Simulation summary

formula & functional & remark & result \\
\hline
FeAl6 (001)/NaN3 (11-20) stack & r2SCAN+rVV10 & this method failed a lab check: work of separation & work of separation 0.60 J/m² \\
SrSn2As2 (0001)/WSi2 (101) stack & r2SCAN+rVV10 & - & work of separation 0.88 J/m²; shortest distance across 2.61 Å; contact potential -1.48 eV \\